Calculated properties

DFT-PBEsol predicts that Pd3Al in P63/mmc has a volume of the unit cell of 114.3 Å³ and a number of formula units Z of 2. r2SCAN+U predicts that NaCuNiF6 in P21 has a volume of the unit cell (Z = 2) of 212.0 Å³.